Simulation summary

Crystal & Symmetry & Method & Remark & Magnetic moment [μB per formula unit] \\
\hline
Sc2MnCuPb4 & Amm2 & GGA-PBEsol & another spin order may be lower & 2.96 \\
hexagonal Mn2SeTe & #187 & LAK & - & 0.00 \\